DFT results

According to r²SCAN+rVV10, CsNaSnI$_6$ (P312) has a field gradient Vzz (Cs) of -4.11 ×10²¹ V/m², a field gradient's asymmetry (Cs) of 0.00, a quadrupole coupling size (Cs) of 0.341 MHz, a highest NQR line (Cs) of 0.073 MHz, a field gradient Vzz (Na) of 0.165 ×10²¹ V/m² and a field gradient's asymmetry (Na) of 0.00.

At the r²SCAN level, ScNi3Al9 (R32) shows a field gradient Vzz (Sc) of 0.38 ×10²¹ V/m², a field gradient's asymmetry (Sc) of 0.00, a quadrupole coupling size (Sc) of 2.01 MHz, a highest NQR line (Sc) of 0.430 MHz, a field gradient Vzz (Ni) of 0.97 ×10²¹ V/m² and a field gradient's asymmetry (Ni) of 0.79.

At the r²SCAN+rVV10 level, CH$_7$N$_7$O$_4$ (P$\bar{1}$) shows a field gradient Vzz (C) of 2.60 ×10²¹ V/m² and a field gradient's asymmetry (C) of 0.08.

According to r²SCAN, DyCrB$_4$ (Pbam) has a field gradient Vzz (Cr) of 2.38 ×10²¹ V/m², a field gradient's asymmetry (Cr) of 0.58, a quadrupole coupling size (Cr) of 8.62 MHz and a highest NQR line (Cr) of 4.54 MHz.